r²SCAN gives TiHfC₂ in Pmmn, #59 a cell volume of 90.87 Å³, a number of formula units Z of 2 and a volume per atom of 11.36 Å³.
r²SCAN+rVV10 gives NaV5Te8 in Cm a cell volume of 722.1 Å³ and a number of formula units Z of 2.